Simulation summary

Crystal	Method	Remark	Result
Fd3̄m La₂Hf₂O₇(110)/I4̄2d CuInS₂(110) heterointerface	r2SCAN+rVV10 with HSE06 band edges	-	valence band offset (La₂Hf₂O₇ relative to CuInS₂) -2.70 eV; conduction band offset (La₂Hf₂O₇ relative to CuInS₂) 2.02 eV
P4̄m2 HgCdTe₂(001) [zincblende (100)]/P6₃/mmc InGaO₃(101̄2) heterointerface	r2SCAN+rVV10 with HSE06 band edges	-	valence band offset (HgCdTe₂ relative to InGaO₃) 3.06 eV; conduction band offset (HgCdTe₂ relative to InGaO₃) 0.20 eV
I4/mmm Ca4P2O(001) on P63/mmc Na3Sb(0001)	r2SCAN+rVV10 with HSE06 band edges	-	valence band offset (Ca₄P₂O relative to Na₃Sb) -0.31 eV; conduction band offset (Ca₄P₂O relative to Na₃Sb) 0.84 eV
F4̄3m BeTe(110)/I4̄2d CuInS₂(110) heterointerface	HSE06 hybrid DFT	-	valence band offset (BeTe relative to CuInS₂) 0.61 eV
Pnma SrHfO₃(001)/P4₂/mnm MnF₂(100) heterointerface	r2SCAN+rVV10 with HSE06 band edges	-	valence band offset (SrHfO₃ relative to MnF₂) -0.99 eV; conduction band offset (SrHfO₃ relative to MnF₂) -0.06 eV
F4̄3m InP(110)/Fm3̄m HfO₂(110) heterointerface	r2SCAN+rVV10 with HSE06 band edges	-	valence band offset (InP relative to HfO₂) 2.60 eV; conduction band offset (InP relative to HfO₂) -1.45 eV
F4̄3m GaSb(110)/I4̄2d AgInSe₂(110) heterointerface	r2SCAN+rVV10 with HSE06 band edges	not checked against measurements	valence band offset (GaSb relative to AgInSe₂) 1.08 eV; conduction band offset (GaSb relative to AgInSe₂) 0.81 eV
Pm3̄m SrTiO₃(100)/P6₃/mmc MoS₂(0001) heterointerface	r2SCAN+rVV10 with HSE06 band edges	-	valence band offset (SrTiO₃ relative to MoS₂) -1.19 eV; conduction band offset (SrTiO₃ relative to MoS₂) 0.70 eV
I222 Ag₂BaSnSe₄(010)/C2/m As₂Te₃(001) heterointerface	r2SCAN+rVV10 with HSE06 band edges	-	valence band offset (Ag₂BaSnSe₄ relative to As₂Te₃) -0.15 eV; conduction band offset (Ag₂BaSnSe₄ relative to As₂Te₃) 0.06 eV
F4̄3m ZnTe(110)/F4̄3m AlSb(110) heterointerface	r2SCAN+rVV10 with HSE06 band edges	-	valence band offset (ZnTe relative to AlSb) -0.38 eV
Fm3̄m CdF₂(110)/F4̄3m ZnS(110) heterointerface	r2SCAN+rVV10 with HSE06 band edges	-	valence band offset (CdF₂ relative to ZnS) -3.19 eV; conduction band offset (CdF₂ relative to ZnS) -1.37 eV
R-3m Sr3P2O8(01-15) on Cm ScAl3N4(010) [wurtzite (11-20)]	r2SCAN+rVV10 with HSE06 band edges	-	valence band offset (Sr₃P₂O₈ relative to ScAl₃N₄) -2.48 eV; conduction band offset (Sr₃P₂O₈ relative to ScAl₃N₄) 0.0198 eV
Fd3̄m MgAl₂O₄(110)/Pnma CaZrO₃(001) heterointerface	r2SCAN+rVV10 with HSE06 band edges	-	valence band offset (MgAl₂O₄ relative to CaZrO₃) -0.447 eV; conduction band offset (MgAl₂O₄ relative to CaZrO₃) 1.19 eV
Pm3̄m SrZrO₃(100)/Fd3̄m C(100) heterointerface	r2SCAN+rVV10 with HSE06 band edges	-	valence band offset (SrZrO₃ relative to C) -0.407 eV; conduction band offset (SrZrO₃ relative to C) -0.863 eV
P4₁2₁2 TeO₂(101)/I4₁/amd TbPO₄(110) heterointerface	r2SCAN+rVV10 with HSE06 band edges	4f levels left out	valence band offset (TeO₂ relative to TbPO₄) 1.19 eV; conduction band offset (TeO₂ relative to TbPO₄) -2.59 eV
I4̄ ZnIn₂Te₄(100)/P4̄m2 AlInAs₂(100) [zincblende (110)] heterointerface	r2SCAN+rVV10 with HSE06 band edges	-	valence band offset (ZnIn₂Te₄ relative to AlInAs₂) 0.29 eV; conduction band offset (ZnIn₂Te₄ relative to AlInAs₂) 0.33 eV